Calculated properties

DFT (r2SCAN) gives Sn3IrLa (space group I4mm) a theoretical band gap with SOC of 0.00 eV.
hybrid DFT (HSE06) predicts that GaPt2Sb (space group P-6m2) has a theoretical band gap with SOC of 0.00 eV.